With r²SCAN, we obtain for AgCrTiS4 (I212121) (at 300 K) a phonon frequency below which 50% of the heat is carried for a grain size of 100 nm of 50 cm^-1 and a phonon frequency below which 90% of the heat is carried for a grain size of 100 nm of 173 cm^-1.

Calculations on Zn8Se7S (F-43m) (at 300 K) with r²SCAN yield a frequency below which phonons contribute 50% of κL of 38 cm^-1 and a frequency below which phonons contribute 90% of κL of 91 cm^-1.

With PET-OMat-S (machine-learned potential), we obtain for Zr4Pt4SiGe3 (Pm) a speed of sound (shear waves, polycrystal) of 2.625 km/s and a Debye temperature ΘD from the average sound velocity of 338.3 K.

With r2SCAN+U, we obtain for Ra2CuWO6 (I4/mmm) a formation energy per atom of -2.41 eV atom⁻¹.